Simulation summary

At the r²SCAN level, Ag3SbS4 [I-42m] shows a highest polar longitudinal frequency of 355 cm-1.
At the r²SCAN level, InTaO4 [C2/m] shows a highest polar longitudinal frequency of 996 cm-1.
At the r2SCAN+U and HSE06 level, GaMnBaF7 [C2/c] shows a highest polar longitudinal frequency of 567 cm-1.
According to r2SCAN and r2SCAN+rVV10, AlGaZnTe4 [I-4] has a highest polar longitudinal frequency of 334 cm-1.
At the r2SCAN+U and HSE06 level, PdCoBi2O6 [P2_1/c] shows a highest polar longitudinal frequency of 601 cm-1.
According to r²SCAN, LiInO2 [I41/amd] has a highest polar longitudinal frequency of 672 cm-1.
At the r²SCAN level, ordered Mg0.5Hg0.5S [Pmc2_1] shows a highest polar longitudinal frequency of 385 cm-1.
At the r²SCAN level, Mo2MgO7 [P2_1/c] shows a highest polar longitudinal frequency of 1032 cm-1.
According to r²SCAN, BiKO2 [C2/c] has a highest polar longitudinal frequency of 591 cm-1.
According to r2SCAN and r2SCAN+rVV10, Al2S3 [Cmc2_1] has a highest polar longitudinal frequency of 563 cm-1.
According to r2SCAN+U and HSE06, UMnO4 [Imma] has a highest polar longitudinal frequency of 778 cm-1.
According to r2SCAN and r2SCAN+rVV10, Li2TeO3 [C2/c] has a highest polar longitudinal frequency of 817 cm-1.
According to r²SCAN, PtGeSe [Pca2_1] has a highest polar longitudinal frequency of 276 cm-1.
At the r2SCAN and r2SCAN+rVV10 level, AgLaBaTeSe2 [Cmcm] shows a highest polar longitudinal frequency of 184 cm-1.
At the r2SCAN and r2SCAN+rVV10 level, ScLiCs2Cl6 [R-3m] shows a highest polar longitudinal frequency of 366 cm-1.
According to r2SCAN+U and HSE06, UNaO3 [Pnma] has a highest polar longitudinal frequency of 738 cm-1.